| formula | space group | method | result |
|---|---|---|---|
| TlPb2Bi | I-4m2 | r²SCAN | cell volume 250.7 Å³; number of formula units Z 2 |
| Cd2AsN3 | Cmc21 | GGA-PBEsol | cell volume 333.8 Å³; number of formula units Z 4 |
| SrMg2N2 | P-3m1 | GGA-PBEsol | cell volume (Z = 1) 71.27 Å³ |
| CaNi2Al3 | P6/mmm | r²SCAN | cell volume 96.66 Å³; number of formula units Z 1 |